DFT results

Crystal  Space group  System  Method  Remark  Result
barium lanthanum palladium arsenide (BaLaPd2As2)  P-3m1  neutral interstitial oxygen atom, 24-site supercell  GGA-PBEsol  -  electronic DOS in a window of about ±0.4 eV centered on the Fermi energy 0.333 states/eV per atom
L12 NbRh3  -  platinum incorporated on the rhodium sublattice, dopant: Pt, 16.7%  LDA (VWN)  doubtful: the average over energy may be far from the value at the Fermi level itself, and can even change the other way  electronic DOS in a window of about ±0.4 eV centered on the Fermi energy 0.608 states/eV per atom
zirconium zinc antimonide (Zr6ZnSb2)  P31m  neutral zirconium-site vacancy (11-fold site), 27-site supercell  LDA  -  electronic DOS in a window of about ±0.4 eV centered on the Fermi energy 0.936 states/eV per atom
titanium molybdenum telluride (TiMoTe4)  Pmmn  -  rVV10  -  electronic DOS in a window of about ±0.4 eV centered on the Fermi energy 0.767 states/eV per atom; GH 18.54 GPa; E_Hill 47.89 GPa; Hill-averaged Poisson ratio 0.292
intermetallic Au3InSnBi  R3  neutral bismuth self-interstitial, 24-site supercell  LDA  doubtful: the cells may differ in a second way, such as a distortion that only some of them made, so their differences needn't come from the stated change  electronic DOS in a window of about ±0.4 eV centered on the Fermi energy 0.402 states/eV per atom
Ga4NAs3  Cm  -  r²SCAN+D4  -  electronic DOS in a window of about ±0.4 eV centered on the Fermi energy 0.049 states/eV per atom
MoVS3Se  Pmm2  neutral sulfur-on-selenium antisite defect, 24-site supercell  vdW-DF2  -  electronic DOS in a window of about ±0.4 eV centered on the Fermi energy 0.557 states/eV per atom
barium ruthenium oxide (Ba3Ru2O7)  I4/mmm  chlorine incorporated on the oxygen sublattice (site 2 of 3), dopant: Cl, 3.57%  GGA-PBEsol  -  electronic DOS in a window of about ±0.4 eV centered on the Fermi energy 0.561 states/eV per atom; spin polarization ratio near the Fermi energy -9.34 %; total magnetic moment per cell 10.14 Bohr magnetons; maximum site-projected spin moment 0.834 Bohr magnetons
TiSi2  P3212  Ir substituting for Ti, 1 in 9  HSE  -  electronic DOS in a window of about ±0.4 eV centered on the Fermi energy 0.270 states/eV per atom
intermetallic Cu6InGa  P-6m2  -  r²SCAN  -  electronic DOS in a window of about ±0.4 eV centered on the Fermi energy 0.300 states/eV per atom
LaCu2AsP  Cmcm  -  mBEEF  -  electronic DOS in a window of about ±0.4 eV centered on the Fermi energy 0.354 states/eV per atom
zirconium gallium boride (Zr4GaB)  P4/mcc  -  LAK  -  electronic DOS in a window of about ±0.4 eV centered on the Fermi energy 0.955 states/eV per atom